triclinic Fe2ScSbS5 (space group P-1) by r2SCAN+rVV10 -> cell volume 1606 Å³, number of atoms in the cell 72
Na5GaGe2 (space group P21/m) by DFT (r2SCAN) -> cell volume 418.4 Å³, number of atoms in the cell 16
Cd2SnSSe2 (space group P-3m1) by DFT (LDA) -> cell volume 131.3 Å³, number of atoms in the cell 6, volume per atom 21.88 Å³
monoclinic In2AlGaPAs3 (space group Cm) by SCAN+rVV10 -> cell volume (16 atoms) 392.2 Å³, volume per atom 24.51 Å³
trigonal CsAlBiH (space group P3m1) by DFT (r2SCAN) -> cell volume (Z = 1) 121.8 Å³
LiW2N4H3 (space group Pm) by vdW-DF3-opt2 -> cell volume (Z = 1) 81.10 Å³, volume per atom 8.110 Å³
orthorhombic YTaO4 (space group Pmn2_1) by r2SCAN+rVV10 -> cell volume 149.6 Å³, number of formula units Z 2
orthorhombic CrCoNiPt (space group Pmmm) by hybrid DFT (HSE06) (remark: doubtful) -> cell volume (Z = 1) 55.70 Å³
orthorhombic Cd3PAs (space group Cmme) by DFT (PBEsol) -> cell volume (Z = 4) 486.3 Å³
KNa2Ag3O6 (space group C2/m) by DFT (r2SCAN) -> cell volume (48 atoms) 668.0 Å³
AlGa3Se4TeS (space group Pm) by DFT (r2SCAN) -> cell volume (20 atoms) 565.1 Å³
tetragonal WMoGe4 (space group P4/mmm) by rMS-RPBEl -> cell volume (6 atoms) 90.07 Å³, volume per atom 15.01 Å³